{"formula": "Cd2GeP4Sn", "sg": "I-4", "xc": "MACE-MPA-0+D3(BJ) (machine-learned potential)", "unit-cell volume (16 atoms) [Å³]": 383.2}
{"formula": "A15 AuTi3", "xc": "DFT (r2SCAN)", "conventional cell volume [Å³]": 131.7, "number of formula units Z": 2}